Computed values

crystal & space group & functional & remark & result \\
\hline
LaNiIrO$_{6}$ & P312 & r2SCAN+U & has imaginary modes; without LO-TO splitting & ω$_{max}$(Γ) 738 cm-1 \\
TaNiTe$_{5}$ & Cmcm & HSE06 & - & theoretical band gap 0.0 eV \\
Zn$_{3}$Te$_{2}$Se(33$\bar{1}$) surface & Cc & r2SCAN+rVV10 & - & E$_{surf}$ 0.5 J m⁻² \\
Amm2 BaTiO3(100) on Fm-3m RbI(100) & - & r2SCAN+rVV10 with HSE06 band edges & - & E$_{v}$(BaTiO$_{3}$) - E$_{v}$(RbI) -1.34 eV; E$_{c}$(BaTiO$_{3}$) - E$_{c}$(RbI) -2.43 eV \\
RbAm$_{2}$Cl$_{6}$ & P$\bar{3}$1m & r2SCAN+rVV10 & - & net magnetization 1.4 μ_B/atom \\
Ti$_{5}$Se$_{4}$ & I4/m & LDA+SOC & - & density of states N(E) averaged over approximately E$_{F}$ ± 0.2 eV 0.767 states/eV per atom \\
Te$_{17}$Se$_{12}$ & P1 & HSE06 & - & theoretical lowest direct bandgap 1.03 eV; theoretical energy gap including spin-orbit interaction 0.88 eV; theoretical SOC-corrected minimum direct gap 0.92 eV \\
Pm$\bar{3}$m Fe$_{4}$N(100) on a P6$_{3}$/mmc Pm(0001) substrate & - & r2SCAN+rVV10 & - & ideal work of separation 3.08 J m⁻²; shortest nearest-neighbor distance across the interface 2.74 Å; CPD 1.16 eV \\
B1 lanthanum monotelluride & - & rVV10 & - & elastic stiffness coefficient c$_{33}$ 139 GPa; elastic stiffness coefficient c$_{44}$ 7.9 GPa; elastic stiffness coefficient c$_{66}$ 7.9 GPa \\
CaInBi & Cmcm & r2SCAN+rVV10 & - & D(E$_{F}$) with spin-orbit interaction 0.08 per eV per atom \\
InGaAs$_{2}$(110)/ErSb interface & - & r²SCAN & - & interfacial energy per unit area (γ$_{int}$) -0.39 J m⁻² \\
Co$_{13}$Pt$_{2}$ & P$\bar{1}$ & r²SCAN & - & maximum local magnetic moment 2.10 Bohr magnetons; magnetisation μ$_{0M}$ 1.75 T; magnitude of the spin polarisation of the Fermi-level density of states 67 %; energy by which FM order is favored over the best competing order 63 meV per magnetic atom \\